Computed values

Q: What does r2SCAN meta-GGA give for BGe6Ta10 (P-31m)?
A: The atomic volume is 15.8 Å^3/atom.

Q: What does r2SCAN+rVV10 give for Rb2PuI2Cl4 (C2/m)?
A: The hull distance is 55 meV/atom, the energy of cohesion is 3.50 eV atom⁻¹, the ρ_calc is 4.23 g/cm3 and the formation enthalpy with spin-orbit coupling is -2.003 eV atom⁻¹.